Simulation summary

According to r2SCAN, Sr4Pt2Au (R-3m) has a nearest-neighbour bond length d(Sr–Pt) of 3.18 Å and a nearest-neighbour bond length d(Sr–Au) of 3.21 Å.